Rh7Zn5B3 [Pmma, orthorhombic] | DFT (r2SCAN) | energy above hull 0.0 meV/atom | cohesive energy 4.75 eV/atom | states at Fermi level 0.29 per eV per atom | unenhanced Sommerfeld coefficient 10.2 mJ/(mol K²) | density 9.85 g/cm³
beta-PdCu | DFT (PBEsol) | mean linear thermal expansion coefficient at 300 K 12.01 10⁻⁶/K | mean Grüneisen parameter at 300 K 2.165 | heat capacity at constant pressure at 300 K 49.30 J/(mol K) | entropy at 298.15 K 69.42 J/(mol K)
aluminum monoxycarbide (Al2CO) [I-42d, tetragonal] | DFT (r2SCAN) | isochoric heat capacity (50 K) 2.4 J/(mol K) | isochoric heat capacity (100 K) 16.0 J/(mol K) | isochoric heat capacity (200 K) 46.4 J/(mol K) | isochoric heat capacity (298 K) 65.6 J/(mol K) | isochoric heat capacity (600 K) 88.4 J/(mol K) | isochoric heat capacity (1000 K) 95.2 J/(mol K)
iron(II) sulfite (FeSO3) [R-3, rhombohedral] | r2SCAN+U | isochoric heat capacity (50 K) 14.5 J/(mol K) | isochoric heat capacity (100 K) 41.0 J/(mol K) | isochoric heat capacity (200 K) 72.0 J/(mol K) | isochoric heat capacity (298 K) 89.5 J/(mol K) | isochoric heat capacity (600 K) 112.0 J/(mol K) | isochoric heat capacity (1000 K) 119.5 J/(mol K)
In2Ga2TiN5 [R3m], on the lattice of In2Ga2AlN5 | PBEsol+DMFT | electronic heat capacity coefficient γ 20.16 mJ/(mol K²)
InGa2AlO6 [C2/c, monoclinic] | DFT (r2SCAN) | vibrational entropy (50 K) 8 J/(mol K) | vibrational entropy (100 K) 35 J/(mol K) | vibrational entropy (200 K) 103 J/(mol K) | vibrational entropy (298 K) 167 J/(mol K) | vibrational entropy (600 K) 312 J/(mol K) | vibrational entropy (1000 K) 432 J/(mol K)
RbCr(C2O4)2·2H2O [C2/m, monoclinic] | r2SCAN+U | vibrational entropy (50 K) 42 J/(mol K) | vibrational entropy (100 K) 108 J/(mol K) | vibrational entropy (200 K) 224 J/(mol K) | vibrational entropy (298 K) 320 J/(mol K) | vibrational entropy (600 K) 546 J/(mol K) | vibrational entropy (1000 K) 750 J/(mol K)
Ti3Nb3Bi2 [R32] | DFT (r2SCAN) | energy above hull 54 meV/atom | cohesive energy 4.85 eV/atom | states at Fermi level 1.04 per eV per atom | unenhanced Sommerfeld coefficient 19.60 mJ/(mol K²) | density 9.24 g/cm³ | formation energy with spin-orbit coupling -0.073 eV/atom
Ba6ThO8 [Fm-3m, cubic] | harmonic phonons in HSE06 (as a correction to r2SCAN's) | vibrational entropy at 298 K by HSE06 506 J/(mol K) | harmonic heat capacity at 298 K by HSE06 342 J/(mol K) | ratio of the lowest phonon gap's upper edge to its lower (1 if there is no gap) by HSE06 1.18 | highest phonon at Γ without the LO shift by HSE06 540 cm⁻¹ | most imaginary phonon (negative, or 0 if there is none) by HSE06 0 cm⁻¹ | lowest optical phonon at Γ (negative if imaginary) by HSE06 24 cm⁻¹
Ta2NiAs [P2_1/m, monoclinic] | PBEsol+DMFT | electronic heat capacity coefficient γ 4.812 mJ/(mol K²)
amorphous Si57B33Al10 oxynitride with 16% N | r2SCAN+rVV10 (remark: a learned potential made the glass; the cells have voids) | vibrational entropy at 300 K 1.56 k_B per atom | zero-point energy 113 meV/atom
silver(II) nitrate (Ag(NO3)2) [P2_1/c, monoclinic] | r2SCAN+rVV10 | vibrational entropy (50 K) 24.3 J/(mol K) | vibrational entropy (100 K) 66.6 J/(mol K) | vibrational entropy (200 K) 135.0 J/(mol K) | vibrational entropy (298 K) 186.3 J/(mol K) | vibrational entropy (600 K) 300.6 J/(mol K) | vibrational entropy (1000 K) 401.4 J/(mol K)